According to vdW-DF-cx, CsCl-type TmCd in Pm-3m has a B$_0$ of 69 GPa.
According to HSE06 hybrid DFT, an As$_{N}$ center in Ca$_4$N$_2$ClI in R$\bar{3}$m (substitution level 1/8) has an energy of substitution of 0.26 eV.